With vdW-DF3-opt2, we obtain for Pt a unit cell volume (4 atoms) of 61.48 Å³. Calculations on orthorhombic B<sub>4</sub>GdRe (Pbam) with r2SCAN yield a unit cell volume (24 atoms) of 251.8 Å³. Calculations on monoclinic AgInMg<sub>2</sub>Se<sub>4</sub> (Cm) with r2SCAN yield a unit cell volume of 433.0 Å³, a number of formula units Z of 2 and a volume per atom of 27.06 Å³. With r2SCAN+SOC, we obtain for rhombohedral Al<sub>3</sub>La<sub>2</sub>Pt (R-3m) a volume of the unit cell (hexagonal axes) of 380.7 Å³ and a number of formula units Z of 3. Calculations on Ti3PbB (Pm-3m) with optB88-vdW yield a volume of the unit cell (5 atoms) of 82.02 Å³. With r2SCAN, we obtain for monoclinic Cd<sub>2</sub>Zn (C2/m) a cell volume V (Z = 2) of 118.8 Å³. Calculations on Sr2ScCrAsO3 (P4/nmm) with r2SCAN yield a cell volume of 266.6 Å³ and a number of formula units Z of 2. Calculations on CsRb3AuICl2 (Pm) with PBEsol yield a unit-cell volume (Z = 1) of 329.9 Å³ and a volume per atom of 41.24 Å³. Calculations on rhombohedral Ga<sub>2</sub>MgN<sub>2</sub> (R-3m) with PBE yield a unit-cell volume (hexagonal axes) of 179.8 Å³ and a number of formula units Z of 3. Calculations on Cs2H2FCl3 (Fmm2) with LDA yield a cell volume V of 800.5 Å³ and a number of formula units Z of 4. Calculations on γ-CuBr (F-43m) with PBEsol yield a cell volume of 174.6 Å³, a number of formula units Z of 4 and a volume per atom of 21.82 Å³. With LDA, we obtain for tetragonal CoRh<sub>2</sub>Si (I4/mmm) a cell volume V (Z = 2) of 96.03 Å³. Calculations on monoclinic Cu<sub>2</sub>Ga<sub>2</sub>SeTe<sub>3</sub> (Cm) with PET-MAD-S 1.6 (machine-learned potential) yield a unit-cell volume of 833.8 Å³, a number of formula units Z of 4 and a volume per atom of 26.05 Å³. With PET-OMat-S (machine-learned potential), we obtain for cubic CoIrScSi (F-43m) a cell volume V of 222.9 Å³ and a number of atoms in the cell of 16. With r2SCAN+U, we obtain for In3CrO6 (R-3) a cell volume (hexagonal axes) of 734.4 Å³ and a number of formula units Z of 6. Calculations on RbInSe (Cmcm) with HISS yield a unit cell volume of 401.1 Å³ and a number of atoms in the cell of 12. Calculations on Li5Mg3Pd5Ge5 (R3m) with r2SCAN yield a unit cell volume (hexagonal axes, Z = 3) of 839.2 Å³. Calculations on tetragonal Cr<sub>6</sub>Ge<sub>6</sub>RuSc<sub>4</sub> (I4mm) with PBE yield a volume of the unit cell (Z = 2) of 547.4 Å³. With r2SCAN, we obtain for monoclinic AmBa<sub>2</sub>O<sub>6</sub>Yb (C2/m) a cell volume V of 317.4 Å³ and a number of formula units Z of 2. Calculations on orthorhombic BGaMn (Cmmm) with PBEsol yield a conventional cell volume of 128.3 Å³ and a number of atoms in the cell of 12. Calculations on triclinic Cd<sub>16</sub>MnN<sub>32</sub>Si<sub>15</sub> (P1) with r2SCAN yield a unit cell volume (64 atoms) of 764.2 Å³ and a volume per atom of 11.94 Å³. Calculations on monoclinic C<sub>7</sub>H<sub>5</sub>As (Pc) with HSE06+D3 yield a conventional cell volume of 335.3 Å³ and a number of formula units Z of 2. Calculations on tetragonal CuFe<sub>2</sub>Pd<sub>5</sub> (I4/mmm) with r2SCAN yield a cell volume (16 atoms) of 224.0 Å³. Calculations on orthorhombic In<sub>2</sub>IrLa<sub>5</sub> (Pbam) with r2SCAN+rVV10 yield a volume of the unit cell of 507.5 Å³, a number of formula units Z of 2 and a volume per atom of 31.72 Å³. With r2SCAN, we obtain for Y2Pt4Al3Ge (P-4m2) a unit cell volume of 181.4 Å³ and a number of formula units Z of 1. With r2SCAN, we obtain for tetragonal O<sub>2</sub>Si (I-42d) a volume of the unit cell (Z = 4) of 179.2 Å³ and a volume per atom of 14.93 Å³. Calculations on Na3AsS4 (I-43m) with PET-OMat-S (machine-learned potential) yield a cell volume (16 atoms) of 361.7 Å³. With r2SCAN, we obtain for double perovskite LuO<sub>6</sub>RuSr<sub>2</sub> a cell volume V (20 atoms) of 266.8 Å³. With r2SCAN, we obtain for V₃GaC (Cmcm, orthorhombic) a unit cell volume of 240.4 Å³ and a number of atoms in the cell of 20. With PBEsol, we obtain for monoclinic CaNb<sub>2</sub>O<sub>6</sub> (C2/m) a cell volume V (Z = 2) of 245.5 Å³. With GFN1-xTB (tight binding), we obtain for monoclinic Ge<sub>8</sub>SiSn (Cm) a unit cell volume of 494.4 Å³ and a number of formula units Z of 2. With r2SCAN, we obtain for monoclinic GeO<sub>8</sub>Si<sub>2</sub>Sn (Pm) a volume of the unit cell of 110.5 Å³ and a number of formula units Z of 1.